DFT-r2SCAN predicts that monoclinic In4PN3 (space group Cm) has a cell volume V (Z = 2) of 285.4 Å³.